Calculated properties

BaAg2CuF8 (I-4) by DFT-r2SCAN (remark: doubtful: two programs disagree under PBEsol) => shortest F–neighbor distance in the first coordination shell 1.911 angstrom, maximum first-shell bond length around fluorine 1.944 angstrom